Compound; Symmetry; Functional; Result
chalcopyrite manganese germanium diphosphide; -; vdW-DF-cx; "conventional cell volume 314.6 Å³; number of formula units Z 4; volume per atom 19.66 Å³"
Hg₂SSe; P3m1, #156; PET-OMat-S (machine-learned potential); "conventional cell volume 115.7 Å³; number of formula units Z 1"
RbKUO4; I4mm; r²SCAN; "unit-cell volume 257.7 Å³; number of atoms in the cell 14; volume per atom 18.41 Å³"
Gd2S3-type scandium oxide; Pnma, #62; vdW-DF3-opt2; "volume of the conventional unit cell 205.7 Å³; number of atoms in the cell 20"
F₇RbSc₂; Cmmm, #65; r²SCAN; "conventional cell volume 287.7 Å³; number of formula units Z 2"
Ag₂AuSn₄; C2/m, #12; PBEsol; "unit-cell volume 328.9 Å³; number of atoms in the cell 14"
Ba₄SeTe₃; Pmmm, #47; SevenNet-l3i5 (machine-learned potential); "cell volume 338.5 Å³; number of formula units Z 1"
HfSnO4; Pmn21; PET-OMAD-S (machine-learned potential); "unit-cell volume (12 atoms) 121.9 Å³; volume per atom 10.16 Å³"
Ag₃Zr₂; P4/nmm, #129; r2SCAN+SOC; "unit cell volume 193.1 Å³; number of atoms in the cell 10; volume per atom 19.31 Å³"
Ca₃O₄Zn; R-3m, #166; r²SCAN; "volume of the conventional unit cell (hexagonal axes, Z = 3) 305.5 Å³; volume per atom 12.73 Å³"
Li2Be2PBi; P4mm; PBEsol; conventional cell volume (6 atoms) 94.59 Å³
bismuth indate (BiInO₃); R3c, #161; PBEsol; "volume of the conventional unit cell (hexagonal axes) 430.2 Å³; number of formula units Z 6; volume per atom 14.34 Å³"
HgMgPb₂S₄; Pmm2, #25; r²SCAN; "volume of the unit cell 185.4 Å³; number of formula units Z 1"
C7H8Br3N; P21/c; r2SCAN+rVV10; "unit cell volume 941.6 Å³; number of formula units Z 4"
Zn4La; I4/mmm; MS1; "volume of the conventional unit cell 187.2 Å³; number of atoms in the cell 10"
BCGa₂Nb₄; P312, #149; PET-OMAD-S (machine-learned potential); "unit cell volume 348.4 Å³; number of formula units Z 3"